Computed values

| formula | symmetry | functional | bulk modulus [GPa] |
|---|---|---|---|
| WTlSbO6 | Ima2 | r2SCAN | 106 |